Computed values

We ran r2SCAN meta-GGA on the Eu/6H-SiC(0001) metal-semiconductor junction and found that its interface energy per unit area is 0.82 J/m².
When the V₃Si/Ge(111) metal-semiconductor junction is calculated with r2SCAN meta-GGA, the interface energy per unit area is 0.97 J/m².
When the HfOs/GaAs(100) metal-semiconductor junction is calculated with r2SCAN meta-GGA, the interface energy per unit area is 1.00 J/m².
When the Ti₂Ga/AlSb(001) metal-semiconductor junction is calculated with r2SCAN meta-GGA, the interface energy per unit area is 0.65 J/m².
When the AuGa/ZnO(000-1) metal-semiconductor junction is calculated with r2SCAN meta-GGA, the interface energy per unit area is 0.69 J/m².
When Ti3AlC2 on CdSe(0001) is calculated with r2SCAN meta-GGA, the interface energy per unit area is -1.27 J/m².
When Ca on ZnSe(001) is calculated with r2SCAN meta-GGA, the interface energy per unit area is -4.62 J/m².
When Gd3Si5 on Ga2AsSb(001) is calculated with r2SCAN meta-GGA, the interface energy per unit area is 0.668 J/m².
We ran r2SCAN meta-GGA on Y on In2AsP(001) and found that its interface energy per unit area is -3.67 J/m².
We ran r2SCAN meta-GGA on the NbPd₃/H-terminated diamond(110) metal-semiconductor junction and found that its interface energy per unit area is 0.80 J/m².
We ran r2SCAN meta-GGA on the CoGa/Ge(111) metal-semiconductor junction and found that its interface energy per unit area is 0.87 J/m².
When the Zr₂Co/Ge(100) metal-semiconductor junction is calculated with r2SCAN meta-GGA, the interface energy per unit area is -0.41 J/m².
When Rh on Si(110) is calculated with r2SCAN meta-GGA, the interface energy per unit area is -4.01 J/m².
When the Zr₃Cu₄Si₂/6H-SiC(0001) metal-semiconductor junction is calculated with r2SCAN meta-GGA, the interface energy per unit area is 1.06 J/m².
When the Pt₂Ga₃/GaN(0001) metal-semiconductor junction is calculated with r2SCAN meta-GGA, the interface energy per unit area is 1.44 J/m².
We ran r2SCAN meta-GGA on the Pd₂Ge/SiGe(100) metal-semiconductor junction and found that its interface energy per unit area is 0.791 J/m².
We ran r2SCAN meta-GGA on the ZrAl₃/6H-SiC(000-1) metal-semiconductor junction and found that its interface energy per unit area is 1.81 J/m².
When Yb3Ge5 on Si(111) is calculated with r2SCAN meta-GGA, the interface energy per unit area is 0.123 J/m².
When the Ti/Ge(111) metal-semiconductor junction is calculated with r2SCAN meta-GGA, the interface energy per unit area is -1.61 J/m².
When Ca2In on Ge(110) is calculated with r2SCAN meta-GGA, the interface energy per unit area is -0.20 J/m².
When the Au/AlSb(110) metal-semiconductor junction is calculated with r2SCAN meta-GGA, the interface energy per unit area is -0.10 J/m².